Task: estimate the DFT (PBEsol) result for NbTaCSi [R3m].
Answer: volume of the unit cell (hexagonal axes) 166.3 Å³, number of formula units Z 3 and volume per atom 13.86 Å³

Q: What does DFT (r2SCAN) give for AsCrSeZn [P3m1]?
A: The volume of the unit cell (Z = 1) is 79.36 Å³ and the volume per atom is 19.84 Å³.

Q: What does DFT (PBEsol) give for ordered Ge0.6875Sn0.3125 [P3m1]?
A: The cell volume V is 422.6 Å³, the number of atoms in the cell is 16 and the volume per atom is 26.41 Å³.

Q: What does vdW-DF3-opt2 give for Ag3Ge [Pm-3m]?
A: The cell volume (Z = 1) is 69.52 Å³.